r²SCAN run on Ta4Cr (space group I4/m) finished: energy above the ground-state hull = 69 meV per atom, E_coh = 7.00 eV per atom, Fermi-level density of states = 1.05 per eV per atom, γ_band = 12.35 mJ/(mol K²), mass density = 15.34 g/cm3, formation energy with SOC = 0.053 eV per atom
r²SCAN run on Y2Ir3Al5 (space group Cmc2_1, No. 36) finished: energy above the ground-state hull = 90 meV per atom, E_coh = 5.65 eV per atom, Fermi-level density of states = 0.45 per eV per atom, γ_band = 10.6 mJ/(mol K²), mass density = 8.29 g/cm3, formation energy with SOC = -0.884 eV per atom
r²SCAN run on Y2Au4Al (space group R-3m, No. 166) finished: energy above the ground-state hull = 76 meV per atom, E_coh = 4.44 eV per atom, Fermi-level density of states = 0.44 per eV per atom, γ_band = 7.35 mJ/(mol K²), mass density = 11.11 g/cm3, formation energy with SOC = -0.823 eV per atom
r²SCAN run on Y2NiPt (space group Pmc21) finished: energy above the ground-state hull = 0.0 meV per atom, E_coh = 5.51 eV per atom, Fermi-level density of states = 0.67 per eV per atom, γ_band = 6.28 mJ/(mol K²), mass density = 8.46 g/cm3, formation energy with SOC = -0.857 eV per atom
r²SCAN run on PtCu5Au2 (space group I4/mmm, No. 139) finished: energy above the ground-state hull = 18 meV per atom, E_coh = 4.09 eV per atom, Fermi-level density of states = 0.27 per eV per atom, γ_band = 5.12 mJ/(mol K²), mass density = 13.89 g/cm3, formation energy with SOC = -0.091 eV per atom
r²SCAN run on Y2NiIr (space group P2_1/m, No. 11) finished: energy above the ground-state hull = 6 meV per atom, E_coh = 5.67 eV per atom, Fermi-level density of states = 0.51 per eV per atom, γ_band = 4.76 mJ/(mol K²), mass density = 8.54 g/cm3, formation energy with SOC = -0.652 eV per atom
r²SCAN run on Sc6In5Sn (space group Immm, No. 71) finished: energy above the ground-state hull = 18 meV per atom, E_coh = 3.85 eV per atom, Fermi-level density of states = 0.56 per eV per atom, γ_band = 15.7 mJ/(mol K²), mass density = 5.98 g/cm3, formation energy with SOC = -0.571 eV per atom
r²SCAN run on Pt5Cu6Zn (space group Immm, No. 71) finished: energy above the ground-state hull = 31 meV per atom, E_coh = 4.66 eV per atom, Fermi-level density of states = 0.36 per eV per atom, γ_band = 10.2 mJ/(mol K²), mass density = 14.78 g/cm3, formation energy with SOC = -0.206 eV per atom